crystal & space group & functional & result \\
\hline
RbVO$_2$(SeO$_4$)·3H$_2$O & P2$_1$ & r2SCAN+SOC & SOC-induced valence-band spin splitting 0.00 meV; conduction-band spin splitting Δ$_c$ 0.00 meV \\
In(SH)S & Pmn2$_1$ & r2SCAN+SOC & SOC-induced valence-band spin splitting 20 meV; conduction-band spin splitting Δ$_c$ 0.00 meV \\
Rb$_2$LiInP$_2$ & Ibam & r2SCAN+SOC & SOC-induced valence-band spin splitting 0.00 meV; valence-band spin-splitting constant 0.00 eV Å; conduction-band spin splitting Δ$_c$ 0.00 meV; conduction-band spin-splitting coefficient α 0.00 eV Å \\
C$_{12}$H$_6$N$_{18}$ORb$_2$ & C2/c & r2SCAN+SOC & SOC-induced valence-band spin splitting 0.00 meV; valence-band spin-splitting constant 0.00 eV Å; conduction-band spin splitting Δ$_c$ 0.00 meV; conduction-band spin-splitting coefficient α 0.00 eV Å \\
Tl$_3$F$_4$ & R$\bar{3}$m & r2SCAN+SOC & SOC-induced valence-band spin splitting 0.00 meV; valence-band spin-splitting constant 0.00 eV Å; conduction-band spin splitting Δ$_c$ 0.00 meV; conduction-band spin-splitting coefficient α 0.00 eV Å \\
InP$_5$ & Pmc2$_1$ & r2SCAN+SOC & SOC-induced valence-band spin splitting 6 meV; conduction-band spin splitting Δ$_c$ 15 meV \\
CaPbSe$_2$ & P4/mmm & r2SCAN+SOC & SOC-induced valence-band spin splitting 0.00 meV; valence-band spin-splitting constant 0.00 eV Å; conduction-band spin splitting Δ$_c$ 0.00 meV; conduction-band spin-splitting coefficient α 0.00 eV Å \\
FeB2 & Pnma & r2SCAN+SOC & SOC-induced valence-band spin splitting 0.00 meV; valence-band spin-splitting constant 0.00 eV Å; conduction-band spin splitting Δ$_c$ 0.00 meV; conduction-band spin-splitting coefficient α 0.00 eV Å \\
CsGeBr$_2$F & Cm & r2SCAN+SOC & SOC-induced valence-band spin splitting 6 meV; valence-band spin-splitting constant 0.29 eV Å; conduction-band spin splitting Δ$_c$ 16 meV; conduction-band spin-splitting coefficient α 0.49 eV Å \\
Bi$_2$MgO$_4$ & C2/m & r2SCAN+SOC & SOC-induced valence-band spin splitting 0.00 meV; valence-band spin-splitting constant 0.00 eV Å; conduction-band spin splitting Δ$_c$ 0.00 meV; conduction-band spin-splitting coefficient α 0.00 eV Å \\
RbKZn$_2$P$_2$ & P$\bar{3}$m1 & r2SCAN+SOC & SOC-induced valence-band spin splitting 0.00 meV; valence-band spin-splitting constant 0.00 eV Å; conduction-band spin splitting Δ$_c$ 0.00 meV; conduction-band spin-splitting coefficient α 0.00 eV Å \\
ZnSnF$_4$ & P1 & r2SCAN+SOC & SOC-induced valence-band spin splitting 2 meV; conduction-band spin splitting Δ$_c$ 17 meV \\
Li$_6$Ir$_2$O$_7$ & P$\bar{1}$ & r2SCAN+SOC & SOC-induced valence-band spin splitting 0.00 meV; valence-band spin-splitting constant 0.00 eV Å; conduction-band spin splitting Δ$_c$ 0.00 meV; conduction-band spin-splitting coefficient α 0.00 eV Å \\
Nb3SeI3Cl4 & P3m1 & r2SCAN+SOC & SOC-induced valence-band spin splitting 12 meV; valence-band spin-splitting constant 0.08 eV Å; conduction-band spin splitting Δ$_c$ 3 meV; conduction-band spin-splitting coefficient α 0.07 eV Å \\
monoclinic Ga$_2$Se$_3$ & - & r2SCAN+SOC & SOC-induced valence-band spin splitting 5 meV; valence-band spin-splitting constant 0.16 eV Å; conduction-band spin splitting Δ$_c$ 0.00 meV; conduction-band spin-splitting coefficient α 0.08 eV Å \\
Li4RaAs2 & R-3m & r2SCAN+SOC & SOC-induced valence-band spin splitting 0.00 meV; valence-band spin-splitting constant 0.00 eV Å; conduction-band spin splitting Δ$_c$ 0.00 meV; conduction-band spin-splitting coefficient α 0.00 eV Å \\